Computed values

Cs2Ho2PuSe6 in C2/m was studied in r²SCAN+rVV10 (remark: 4f levels left out), where its energy above hull equals 19 meV/atom, its density equals 5.82 g/cm³ and its net moment without 4f moments equals 0.00 μB per formula unit.
Within r²SCAN+rVV10, C12H10N2NiO4 in C2/c is found to have an energy above hull of 190 meV/atom, a cohesive energy of 5.20 eV/atom and a density of 1.60 g/cm³.
Tl2GeO3 in Cmc21 was studied in r²SCAN+rVV10, where its energy above hull equals 5 meV/atom, its cohesive energy equals 4.23 eV/atom, its density equals 8.24 g/cm³ and its formation energy with spin-orbit coupling equals -1.297 eV/atom.
NaTiF5 in C2/c was studied in DFT-r2SCAN, where its energy above hull equals 1 meV/atom, its cohesive energy equals 4.97 eV/atom and its density equals 2.72 g/cm³.
K5AgP2 in P63/mmc was studied in r²SCAN+rVV10, where its energy above hull equals 3 meV/atom, its cohesive energy equals 2.26 eV/atom and its density equals 2.37 g/cm³.
Within r²SCAN+rVV10, ordered Cs2.5Li0.5Sb in P63/mmc is found to have an energy above hull of 31 meV/atom, a cohesive energy of 1.97 eV/atom, a density of 3.84 g/cm³ and a formation energy with spin-orbit coupling of -0.581 eV/atom.
CuZnP2O7 in P21/c was studied in DFT-r2SCAN, where its energy above hull equals 0.0 meV/atom, its cohesive energy equals 4.91 eV/atom and its density equals 4.21 g/cm³.
Na3TlCl6 in P-31c was studied in r²SCAN+rVV10, where its energy above hull equals 0.0 meV/atom, its cohesive energy equals 3.03 eV/atom, its density equals 3.18 g/cm³ and its formation energy with spin-orbit coupling equals -1.656 eV/atom.
Within r²SCAN+rVV10, Fr2O2 in Immm is found to have an energy above hull of 0.0 meV/atom, a density of 7.22 g/cm³ and a formation energy with spin-orbit coupling of -1.136 eV/atom.
TiVF6 in R-3 was studied in r²SCAN+U, where its energy above hull equals 0.0 meV/atom and its density equals 3.19 g/cm³.
Within r²SCAN+U, Ba2LaCr2TaO8 in P4/mmm is found to have an energy above hull of 34 meV/atom, a density of 7.17 g/cm³ and a formation energy with spin-orbit coupling of -3.064 eV/atom.
Within r²SCAN+rVV10, KScSe4 in P4/nbm is found to have an energy above hull of 28 meV/atom, a cohesive energy of 3.89 eV/atom and a density of 4.49 g/cm³.
C13H16ClCuN3O3 in P-1 was studied in r²SCAN+rVV10, where its energy above hull equals 172 meV/atom, its cohesive energy equals 4.77 eV/atom and its density equals 1.76 g/cm³.
C6H9N3O5 in P-1 was studied in r²SCAN+rVV10, where its energy above hull equals 147 meV/atom, its cohesive energy equals 4.74 eV/atom and its density equals 1.67 g/cm³.
Li2V2O3(PO4)2 in P21212 was studied in DFT-r2SCAN, where its energy above hull equals 40 meV/atom, its cohesive energy equals 5.42 eV/atom and its density equals 2.68 g/cm³.
Within r²SCAN+rVV10, YAgTe2 in C2 is found to have an energy above hull of 60 meV/atom, a cohesive energy of 4.15 eV/atom, a density of 6.48 g/cm³ and a formation energy with spin-orbit coupling of -1.015 eV/atom. In experiments on YAgTe2 (trigonal, CuScS2 type, P3m1), the density is 6.6 g/cm³ (X-ray).
Within r²SCAN+rVV10, C18H10S2 in P21/c is found to have an energy above hull of 144 meV/atom, a cohesive energy of 5.57 eV/atom and a density of 1.57 g/cm³.
La3As5O12 in I-43m was studied in DFT-r2SCAN, where its energy above hull equals 88 meV/atom, its cohesive energy equals 5.27 eV/atom and its density equals 4.99 g/cm³.
Within DFT-r2SCAN, Sr2CaAl2P4 in C2/m is found to have an energy above hull of 49 meV/atom, a cohesive energy of 4.08 eV/atom and a density of 3.10 g/cm³.
CaSn2F6 in P-1 was studied in r²SCAN+rVV10, where its energy above hull equals 0.0 meV/atom, its cohesive energy equals 4.67 eV/atom, its density equals 4.52 g/cm³ and its formation energy with spin-orbit coupling equals -3.058 eV/atom.
Within r²SCAN+rVV10, C26H20FeN10O4S2 in P-1 is found to have an energy above hull of 267 meV/atom, a cohesive energy of 5.13 eV/atom and a density of 1.62 g/cm³.
Within r²SCAN+rVV10, C15H19NO4 in P-1 is found to have an energy above hull of 141 meV/atom, a cohesive energy of 4.81 eV/atom and a density of 1.45 g/cm³.
Within r²SCAN+rVV10, Sr2InUS6 in R3 is found to have an energy above hull of 51 meV/atom, a cohesive energy of 4.81 eV/atom, a density of 4.70 g/cm³ and a formation energy with spin-orbit coupling of -1.716 eV/atom.
Eu3SnI8 in R-3m was studied in r²SCAN+rVV10, where its energy above hull equals 10 meV/atom, its cohesive energy equals 3.37 eV/atom, its density equals 5.14 g/cm³ and its formation energy with spin-orbit coupling equals -1.491 eV/atom.
Cs4Mn3SnBr12 in Im-3m was studied in r²SCAN+U+rVV10, where its energy above hull equals 24 meV/atom, its density equals 4.48 g/cm³ and its formation energy with spin-orbit coupling equals -1.542 eV/atom.
CdVBr4 in C2/m was studied in r²SCAN+U+rVV10, where its energy above hull equals 5 meV/atom and its density equals 4.89 g/cm³.
Within DFT-r2SCAN, Cu2In2TeS3 in C2 is found to have an energy above hull of 29 meV/atom, a cohesive energy of 3.51 eV/atom, a density of 5.18 g/cm³ and a formation energy with spin-orbit coupling of -0.541 eV/atom.
Within DFT-r2SCAN, Ba3GaO5 in I4/mcm is found to have an energy above hull of 56 meV/atom, a cohesive energy of 5.09 eV/atom and a density of 6.01 g/cm³.
C8H5NO8U in C2/c was studied in r²SCAN+rVV10, where its energy above hull equals 162 meV/atom, its cohesive energy equals 5.67 eV/atom, its density equals 3.14 g/cm³ and its formation energy with spin-orbit coupling equals -1.023 eV/atom.
Rb4IrO4 in C2/m was studied in DFT-r2SCAN, where its energy above hull equals 0.0 meV/atom, its cohesive energy equals 3.73 eV/atom, its density equals 5.15 g/cm³ and its formation energy with spin-orbit coupling equals -1.347 eV/atom.
Cs3MnO4 in Imm2 was studied in r²SCAN+U, where its energy above hull equals 32 meV/atom and its density equals 4.58 g/cm³.
Within r²SCAN+rVV10, Ag2P2O5F2 in C2/c is found to have an energy above hull of 2 meV/atom, a cohesive energy of 4.59 eV/atom and a density of 4.58 g/cm³.